Simulation summary

CuH10C10P2O2I (C2)
functional: r²SCAN and r²SCAN+rVV10
max. EO coefficient rij: 1.69 pm/V
maximum n³r: 11.6 pm/V
highest n³r normalized by the relative permittivity in the field direction: 2.88 pm/V